First-principles data

With SevenNet-0+D3(BJ) (machine-learned potential), we obtain for cubic BN (-1.5% biaxial strain in the (001) plane) a softest optical mode frequency at q = 0 (negative if unstable) of 806.4 cm^-1.